Simulation summary

| crystal | symmetry | case | functional | remark | result |
|---|---|---|---|---|---|
| AsSF | P2₁/m, #11 | As(S) defect | r2SCAN+rVV10 with HSE06 band edges | - | emission width at 300 K (electron capture at charge 0) 0.36 eV |
| Ba₂Sc₂O₅ | Ima2, #46 | - | r2SCAN meta-GGA | - | vibrational free energy (50 K) 53 meV/atom; vibrational free energy (100 K) 50 meV/atom; vibrational free energy (200 K) 38 meV/atom; vibrational free energy (298 K) 17 meV/atom; vibrational free energy (600 K) -85 meV/atom; vibrational free energy (1000 K) -279 meV/atom |
| T2-MgAl₂C₂ | - | at 300 K | r2SCAN meta-GGA | - | lattice thermal conductivity 19 W/(m K); isotopically pure lattice thermal conductivity 20 W/(m K); lattice thermal conductivity in 100 nm grains 13 W/(m K); lattice thermal diffusivity 7.7 mm²/s; isochoric heat capacity 2.53 MJ/(m³ K); heat capacity weighted anharmonic linewidth percent of frequency 1.5 |
| Ag₂CrCl₆ | P1̄, #2 | - | HSE06 hybrid DFT | - | calculated band gap 0.09 eV |
| NiSc₆Br₁₀ | P1̄, #2 | - | r2SCAN+rVV10 | - | distance to the next valence band 0.07 eV |
| Y₃CoO | P4/mbm, #127 | - | HSE06 hybrid DFT | - | calculated band gap 0.00 eV |
| monoclinic ZrO2 | P21/c | C on O's site, site 4e at 0.43 0.17 0.66 | HSE06 hybrid DFT | further charges may be stable | zero phonon line (electron capture at charge +4) 2.74 eV; relaxation energy (electron capture at charge +4) 1.15 eV; mean phonon energy (electron capture at charge +4) 90 meV; lower bound on the Huang Rhys factor (electron capture at charge +4) 12.8; classical barrier to nonradiative capture (electron capture at charge +4) 0.55 eV; emission peak if radiative (electron capture at charge +4) 1.59 eV |
| Sr₂AuAs | R3̄m, #166 | - | r2SCAN + SOC | - | valence split off energy 0.27 eV; valence spin splitting 0.00 meV; valence spin splitting coefficient α 0.00 eV Å; conduction spin splitting 0.00 meV; conduction spin splitting coefficient α 0.00 eV Å |
| LiCdWF₈ | I4̄, #82 | - | r2SCAN+U | - | field gradient Vzz (Li) 0.198 ×10²¹ V/m²; field gradient's asymmetry (Li) 0.00; quadrupole coupling size (Li) 0.191 MHz; highest NQR line (Li) 0.096 MHz; field gradient Vzz (Cd) -2.95 ×10²¹ V/m²; field gradient's asymmetry (Cd) 0.00 |
| SrMnF₆ | R3̄, #148 | - | r2SCAN+U shifted to the HSE06 gap | - | refractive index at long wavelengths 1.55; electronic permittivity 2.42; refractive index at 589 nm 1.57; birefringence at long wavelengths 0.008; birefringence at 589 nm 0.009; Abbe number 41 |
| Ag2HgSiSeTe3 | Cm | - | DFT (PBEsol) | - | lowest optical phonon at the zone centre (negative if imaginary) 20.78 cm⁻¹ |
| CaNiIn₅ | P4/mmm, #123 | - | r2SCAN meta-GGA | - | absorption of a small sphere in water (400 to 700 nm) 12 μm²/μm³; absorption of a small sphere in water (700 to 1350 nm) 3.4 μm²/μm³ |
| Sc₃GaN | Pm3̄m, #221 | dilute C(N) defect | r2SCAN meta-GGA | with a chemical potential of -4.81 eV for the replaced atom | heat of solution from its element -2.38 eV |
| amorphous Al50Si24Zr14Hf12 oxynitride with 9% N | - | - | r2SCAN+rVV10 | a learned potential made the glass | density 4.14 g/cm³ |
| Mg₁₅In₄Sn | P4/mmm, #123 | - | r2SCAN meta-GGA | - | resistivity times mean free path along worst axis 13.2 ×10⁻¹⁶ Ω m² |
| Mg₄SiGeO₈ | F4̄3m, #216 | +1.5% biaxial strain in the (001) plane, other dimensions held | HSE06+BSE | - | refractive index at 589 nm with excitons 1.797 |
| Al₂TeSe₄ | I4/m, #87 | - | r2SCAN and r2SCAN+rVV10 | - | static dielectric constant 16.3 |
| NiRhPt2 | P4/mmm | - | r2SCAN meta-GGA | - | net magnetic moment 0.69 μB/atom |
| MgSeO4 | Cmcm | Cr on Mg's site | r2SCAN with HSE06 band edges | further charges may be stable | unpaired electrons (charge +2) 2; unpaired electrons (charge +1) 3; unpaired electrons (charge -2) 0.00; unpaired electrons (charge -4) 0.00 |
| ZrRuIrIn | F4̄3m, #216 | - | r2SCAN meta-GGA | - | absorption of a small sphere in water (400 to 700 nm) 8.8 μm²/μm³; absorption of a small sphere in water (700 to 1350 nm) 2.7 μm²/μm³ |
| a-SiO₂/mostly crystalline HfO₂ interface with a 50/50 Al/Ti mixed-oxide layer at 3.6×10¹⁴ cations per cm² | - | - | r2SCAN with HSE06's opening | a learned potential made the glass; this method failed its lab check | calculated slab gap 4.638 eV |
| Lu₃Cu₃SeS₅ | P31m, #157 | +1.5% shear strain between [1-100] and [11-20] | HSE06 hybrid DFT | - | calculated band gap 2.47 eV |
| Ba₂Pt₄ZnSn₃ | P4̄m2, #115 | - | r2SCAN meta-GGA | - | width of hyperbolic range 0.00 eV; mean interband ε2 from 800 to 2500 nm 33 |
| CuAu-I ordered InGaAs₂ | P4̄m2, #115 | at 600 K | r2SCAN+rVV10 | - | cubic forces at classical thermal displacements percent of harmonic 24; four phonon percent of heat carrying phonons scattering 21; tunnelling percent of conductivity 1 |